DFT results

With HSE06 hybrid DFT, we obtain for InV4Te8 [F-43m] a calculated band gap of 0.2 eV. With PET-OMAD-S (machine-learned potential), we obtain for Hg3SbI3 [Pm] a volume of 40 Å³ per atom. With r2SCAN meta-GGA, we obtain for HfVAl6 [P4/mmm] a shear modulus of 104 GPa, a Young's modulus of 243 GPa, a Poisson ratio of 0.17, a density of 5.16 g/cm³, a hydrostatic bulk modulus of 121 GPa and a universal anisotropy index of 0.30. Calculations on La2ZnAl7 [P4mm] with r2SCAN meta-GGA yield a states at the Fermi level per eV per atom of its element (La 5d) of 0.79, a states at the Fermi level per eV per atom of its element (La 4f) of 0.18, a states at the Fermi level per eV per atom of its element (Zn 3d) of 0.014 and a states at the Fermi level per eV per atom of its element (Al 3p) of 0.24. With r²SCAN+U+rVV10 shifted to the HSE06 gap, we obtain for CrI2Br [C2/m] a refractive index at long wavelengths of 2.39, an electronic permittivity of 5.73, a refractive index at 589 nm of 2.83, a birefringence at long wavelengths of 0.225, a birefringence at 589 nm of 0.444 and an onset of direct absorption at 1 per μm of 2.20 eV. Calculations on NaCaIrH6 [P4/nmm] with r2SCAN meta-GGA yield a volume of 11 Å³ per atom. With r²SCAN+rVV10, we obtain for Ba2SiTe4 [P21/m] an elastic constant (C11) of 42.0 GPa, an elastic constant (C12) of 13.6 GPa, an elastic constant (C13) of 21.8 GPa, an elastic constant (C22) of 51.2 GPa, an elastic constant (C23) of 15.2 GPa and an elastic constant (C33) of 48.8 GPa. Calculations on the (110) surface plane of AgAuZn2 [Fm-3m] with RPBE (remark: on (110), nearest to Zn) yield a barrier to splitting gaseous H2 in RPBE of 1.36 eV, a transition-state energy for splitting H2 in RPBE of 1.36 eV and an energy of H2's fragments side by side in RPBE of 0.87 eV.